Simulation summary

Zr8O2N [P-3m1, no. 164] was studied in r2SCAN meta-GGA (remark: metallic, and in good metals electrons carry most of the heat), where its bulk over shear modulus equals 3.25, its longitudinal sound speed equals 5.36 km/s, its transverse sound speed equals 2.50 km/s, its mean sound speed equals 2.82 km/s, its Debye temperature equals 317 K and its minimum lattice thermal conductivity equals 0.82 W/(m K).
Within DD-RSH-CAM, an O vacancy in La3ONS2 [C2/m, no. 12] (remark: further charges may be stable) is found to have a transition level above valence band (+2/+1) of 2.27 eV and a transition level below conduction band (+2/+1) of 1.15 eV.